Simulation summary

We ran DFT (r2SCAN) on the (111) Be₅Fe surface (F4̄3m, cubic) (top layer 3 Be, then Fe) and found that its E_vac − E_F is 4.73 eV.